DFT results

1. lutetium aluminum oxide Lu<sub>3</sub>AlO<sub>6</sub> in R-3: r²SCAN distance between the nearest aluminum and oxygen atoms 1.93 Å, distance between the nearest lutetium and oxygen atoms 2.16 Å
2. Ga5AlP2As4 in Pmm2: r²SCAN a-axis length 3.957 Å, b 3.957 Å, unit-cell edge length c 16.78 Å, volumetric mass density 4.659 g/cm³, mean nearest-neighbour (NN) spacing 2.413 Å, minimum first-shell distance around Ga 2.385 Å
3. HoPtIn intermetallic in P-62m: r²SCAN density of states at the Fermi level 0.78 per eV per atom
4. lithium tantalum ruthenium silicide LiTaRuSi in F-43m: r2SCAN0 volume per atom 13.3 Å3/atom
5. rubidium barium neptunium oxide RbBa<sub>2</sub>NpO<sub>5</sub> in Immm: r²SCAN energy above the convex hull 12 meV atom⁻¹, energy of cohesion 5.55 eV atom⁻¹, volumetric mass density 6.31 g/cm³, formation enthalpy with spin-orbit coupling -2.964 eV atom⁻¹
6. Y3N2 in R-3m: r2SCAN+rVV10 K<sub>0</sub> 103 GPa
7. RuZn<sub>2</sub>Ga intermetallic in P6<sub>3</sub>/mmc: SOGGA DOS within ~0.2 eV of E<sub>F</sub> 0.443 states/eV per atom
8. scandium indium oxide Sc<sub>4</sub>In<sub>2</sub>O<sub>9</sub> in P-3c1, point defect In<sub>i</sub>, Δμ at the growth limit of lowest defect ΔH<sub>f</sub>: r2SCAN with HSE06 band edges (remark: further charges may be stable) formation energy in the +3 charge state with the Fermi level at the valence band maximum -5.44 eV, formation energy in the +1 charge state with the Fermi level at the valence band maximum 2.33 eV
9. albite (AlNaO<sub>8</sub>Si<sub>3</sub>): r²SCAN elastic tensor component C<sub>44</sub> 39.7 GPa, elastic tensor component C<sub>55</sub> 26.6 GPa, elastic tensor component C<sub>66</sub> 30.2 GPa, elastic tensor component C<sub>14</sub> 11.2 GPa, elastic tensor component C<sub>15</sub> 8.2 GPa, elastic tensor component C<sub>16</sub> 0.7 GPa
10. Y6ZnTe5 in C2/m: r2SCAN+rVV10 Y 4d partial density of states at the Fermi level per eV per Y atom 0.60, Zn 3d partial density of states at the Fermi level per eV per Zn atom 0.028, Te 5s partial density of states at the Fermi level per eV per Te atom 0.004, Te 5p partial density of states at the Fermi level per eV per Te atom 0.064
11. ordered ZnGe<sub>0.5</sub>Si<sub>0.5</sub>As<sub>2</sub> in I-42m, holes: HSE06+SOC largest ratio of power factor to scattering time at room temperature with a thermopower of at least 100 μV/K in magnitude 7.2 ×10¹⁰ W/(m K² s), largest ratio of power factor to scattering time at 600 K with a thermopower of at least 100 μV/K in magnitude 28 ×10¹⁰ W/(m K² s)
12. La<sub>2</sub>Cu<sub>3</sub>Au intermetallic in Fmmm: r²SCAN Au 5d PDOS per atom integrated over occupied states 9.6, mean energy of the filled gold 5d states measured from the Fermi level -5.25 eV
13. Cr<sub>2</sub>Ni<sub>9</sub>Sn intermetallic in P4/mmm: r²SCAN volume per atom 11.5 Å3/atom
14. N<sub>6</sub>PZr<sub>3</sub> in Cmc2<sub>1</sub>: r²SCAN wavelength of the dip in R(λ) 530 nm, reflectance at the dip minimum 20 %
15. CSi<sub>9</sub>Ti<sub>15</sub> in P6<sub>3</sub>mc: r²SCAN distance between the nearest titanium and carbon atoms 2.16 Å, distance between the nearest titanium and silicon atoms 2.56 Å, Ti–Ti nearest-neighbor distance 2.57 Å
16. titanium niobium telluride TiNbTe<sub>4</sub> in P2/m: r2SCAN+rVV10 V<sub>zz</sub>(Ti) -3.47 ×10²¹ V/m², η of the EFG at Ti 0.20, magnitude of C<sub>Q</sub>(Ti) 20.7 MHz, highest Ti NQR frequency 4.42 MHz, V<sub>zz</sub>(Nb) -7.19 ×10²¹ V/m², η of the EFG at Nb 0.18
17. thallium bismuth sulfide TlBiS<sub>2</sub> in R-3m, point defect Tl<sub>Bi</sub>, Δμ at the growth limit of lowest defect ΔH<sub>f</sub>: r2SCAN+rVV10 with HSE06 band edges (remark: further charges may be stable) formation energy in the 0 charge state with the Fermi level at the valence band maximum 0.24 eV, formation energy in the -1 charge state with the Fermi level at the valence band maximum 0.73 eV, formation energy in the -2 charge state with the Fermi level at the valence band maximum 0.96 eV
18. ZnO (10-10) (P6<sub>3</sub>mc) grown on Zn<sub>2</sub>PN<sub>3</sub> (100) (Cmc2<sub>1</sub>): r2SCAN+rVV10 with HSE06 band edges valence band offset (film relative to the substrate) -0.673 eV, conduction band offset (film relative to the substrate) -2.36 eV
19. Ho<sub>2</sub>O<sub>2</sub>Sb in I4/mmm: r²SCAN shear modulus 38 GPa, Young's modulus (Y) 100 GPa
20. C<sub>4</sub>H<sub>3</sub>NO<sub>3</sub> in P2<sub>1</sub>/c: r2SCAN+rVV10 compression modulus 20 GPa
21. Mg6AlO8 in Fm-3m: r²SCAN theoretical electronic band gap 0.00 eV
22. Mg<sub>4</sub>Pd<sub>3</sub>In intermetallic in P4/mmm: HSE DOS within ~0.2 eV of E<sub>F</sub> 0.254 states/eV per atom
23. columbite O<sub>2</sub>Ti, point defect As<sub>Ti</sub>, 1 in every 8 substituted: GGA-PBEsol ΔE<sub>sub</sub> 6.38 eV
24. La<sub>2</sub>IrAg intermetallic in P4/mmm: HSE Debye characteristic temperature from elastic data 188.7 K